DFT results

DFT-LDA gives Si substituting for As (next to 1 Al and 3 Ga) in Ga3AlN2As2 (P3m1) (1 in every 8 substituted) a density of states within about 0.4 eV of the Fermi level of 0.150 states/eV per atom.